Calculated properties

Compound, Symmetry, Theory, Result
Hf3NbO8, Cmmm, PBEsol, unit-cell volume (24 atoms) 250.6 Å³; volume per atom 10.44 Å³
trigonal ZnSiN₂, "P3m1, No. 156", PET-OMAD-S+D3(BJ) (machine-learned potential), unit cell volume 41.02 Å³; number of atoms in the cell 4; volume per atom 10.26 Å³
tetragonal CrPd₆Sn, "P4/mmm, No. 123", r²SCAN, volume of the conventional unit cell 123.2 Å³; number of formula units Z 1
Mn2Rh3Bi, P-3m1, vdW-DF-C09, unit-cell volume 92.42 Å³; number of formula units Z 1; volume per atom 15.40 Å³